At the DFT (r2SCAN) level, NiRh2Te4 (Fd-3m) shows a Te 5p electron count per atom (filled states) of 4.1 and a tellurium 5p band centre (filled states only, Fermi level at zero) of -3.80 eV.
At the DFT (r2SCAN) level, SrLa2Zn (P4/mmm) shows a CIELAB lightness of 80, an a* of 2, a CIELAB b* of -4 and a CIELAB chroma C* of 4.
At the DFT (r2SCAN) level, MgIrPtGa (F-43m) (remark: elastically unstable) shows a second-order elastic constant C11 of 152 GPa, a second-order elastic constant C12 of 209 GPa and a second-order elastic constant C44 of 103 GPa.
According to PBE0, a S–F defect pair (S_{O}–F_{i}) in alpha-quartz SiO2 (P3221) (remark: F_i can rearrange into a lower defect) has a binding energy E_b (S_{O}^+1 + F_{i}^0 -> (S_{O}–F_{i})^+1, positive = bound) of 2.86 eV, a binding energy E_b (S_{O}^0 + F_{i}^0 -> (S_{O}–F_{i})^0, positive = bound) of 2.11 eV and a binding energy E_b (S_{O}^0 + F_{i}^-1 -> (S_{O}–F_{i})^-1, positive = bound) of 0.45 eV.